Simulation summary

Si4Ge3Sn [Pm] by PET-MAD-S 1.6 (machine-learned potential) => conventional cell volume (8 atoms) 182.3 Å³
Sc$_{2}$Co$_{3}$Al [P6$_{3}$/mmc] by DFT (r2SCAN) => cell volume 175.7 Å³, number of atoms in the cell 12, volume per atom 14.64 Å³
Pb2AlNbO6 [Fm-3m] by r2SCANh => cell volume (Z = 4) 479.0 Å³, volume per atom 11.97 Å³
Y6UO12 [R-3] by MACE-MPA-0+D3(BJ) (machine-learned potential) => conventional cell volume (hexagonal axes, Z = 3) 811.6 Å³
InGa$_{4}$AlSb$_{6}$ [P3m1] by rev-vdW-DF2 => cell volume (Z = 1) 366.3 Å³
LuHfN [P-6m2] by hybrid DFT (HSE06) => unit cell volume 100.8 Å³, number of atoms in the cell 6
RaAu$_{2}$F$_{6}$ [Immm] by DFT (r2SCAN) => volume of the unit cell (18 atoms) 328.2 Å³, volume per atom 18.23 Å³
MgScPt$_{4}$Si$_{2}$ [Amm2] by DFT-PBEsol => unit-cell volume (16 atoms) 247.8 Å³